Computed values

Ca3AsCl3 (space group Pm-3m) was studied in PET-MAD-S 1.6 (machine-learned potential), where its shear modulus (Hill average) equals 27.79 GPa, its Young's modulus (Hill average) equals 67.46 GPa, its elastic constant C11 equals 92.88 GPa, its elastic constant C12 equals 12.48 GPa, its elastic constant C44 equals 21.62 GPa and its Poisson's ratio (Hill average) equals 0.214.

Cd1 Te1 (space group #36) was studied in PBEsol, where its shear modulus (Hill average) equals 13.61 GPa, its Young's modulus (Hill average) equals 36.80 GPa, its Poisson's ratio (Hill average) equals 0.352, its longitudinal speed of sound in a polycrystal equals 3.200 km/s, its transverse speed of sound in a polycrystal equals 1.529 km/s and its elastic Debye temperature equals 157.7 K. When Cd1 Te1 (F-43m) is measured, the shear modulus is 14.2 GPa, the Poisson's ratio is 0.4 and the Debye temperature is 164 K (from elastic constants). When Cd1 Te1 (cubic, F-43m) is measured, the Young's modulus is 36.52 GPa. When Cd1 Te1 (zincblende, F-43m) is measured, the longitudinal speed of sound is 3.4 km/s (300 K) and the transverse speed of sound is 1.7 km/s (300 K).